DFT results

r2SCAN run on K2LiVO4 (space group C2/m) finished: unit cell volume = 480.6 Å³, number of formula units Z = 4
SevenNet-l3i5 (machine-learned potential) run on RuNb3CrN5 (space group Imm2) finished: cell volume (20 atoms) = 216.8 Å³, volume per atom = 10.84 Å³
PBEsol run on delta-HAlO2 (space group Pmn2_1) finished: conventional cell volume (Z = 2) = 55.74 Å³
r2SCAN+rVV10 run on Bi2SbSe5 (space group P-3m1) finished: unit-cell volume = 223.0 Å³, number of formula units Z = 1
r2SCAN run on YPt4Be4 (space group P4/nmm) finished: conventional cell volume (Z = 2) = 241.9 Å³, volume per atom = 13.44 Å³
SCAN run on Ti2Mo (space group P4/mmm) finished: cell volume (Z = 2) = 97.29 Å³, volume per atom = 16.22 Å³
r2SCAN run on BiCuOS (space group P4/nmm) finished: cell volume = 128.4 Å³, number of atoms in the cell = 8
PET-OMat-S (machine-learned potential) run on Sc2TiNbAg4 (space group Pmm2) finished: unit cell volume = 150.0 Å³, number of atoms in the cell = 8, volume per atom = 18.75 Å³
r2SCAN run on C14 Laves phase KAg2 finished: unit-cell volume (Z = 4) = 289.1 Å³
rev-vdW-DF2 run on Li2PdAg2 (space group R-3m) finished: unit-cell volume (hexagonal axes) = 230.7 Å³, number of atoms in the cell = 15
r2SCAN run on GaZr4N3 (space group P6_3/mmc) finished: unit cell volume (Z = 2) = 225.1 Å³, volume per atom = 14.07 Å³
HSE06 run on alunite (KAl3(SO4)2(OH)6) finished: cell volume V (hexagonal axes) = 744.9 Å³, number of atoms in the cell = 78
PET-MAD-S 1.6 (machine-learned potential) run on LaNiLi (space group P-62m) finished: unit cell volume = 181.0 Å³, number of atoms in the cell = 9
PET-MAD-S 1.6 (machine-learned potential) run on Ge5STe4 (space group I4/mmm) finished: cell volume = 508.8 Å³, number of atoms in the cell = 20
PBEsol run on BaZnInGa2 (space group Imm2) finished: volume of the unit cell (10 atoms) = 230.2 Å³, volume per atom = 23.02 Å³
r2SCAN+U run on Li5CrCl8 (space group Cmmm) finished: cell volume V = 531.7 Å³, number of formula units Z = 2